| Crystal | Space group | Method | Result |
|---|---|---|---|
| TaNi3 | P63/mmc | EAM (force field) | unit cell volume (Z = 2) 95.07 Å³ |
| FeNi12OsZn2 | P4/mmm | r²SCAN | volume of the unit cell 177.6 Å³; number of formula units Z 1; volume per atom 11.10 Å³ |
| Ba2SrS3 | Immm | r2SCAN+rVV10 | unit cell volume 370.2 Å³; number of atoms in the cell 12 |
| copper(II) metaarsenite | #135 | r2SCAN+D3 | unit cell volume 406.0 Å³; number of formula units Z 4 |
| Sr4Zn | #139 | HSE | unit-cell volume (10 atoms) 459.2 Å³ |
| Ta4Cr | #166 | r2SCAN+rVV10 | conventional cell volume (hexagonal axes, 15 atoms) 248.9 Å³; volume per atom 16.59 Å³ |
| Al5P2As2Bi | #160 | HSE | unit cell volume (hexagonal axes) 704.3 Å³; number of formula units Z 3 |
| Ta2Ge | I4/mmm | GGA-PBEsol | unit cell volume (6 atoms) 100.3 Å³ |